First-principles data

When PdSbTe (P2₁3) is calculated with DFT-PBEsol, the twice the first moment of the Eliashberg function α²F(ω) is 60 meV² and the logarithmic average phonon frequency ω_log is 10.9 meV.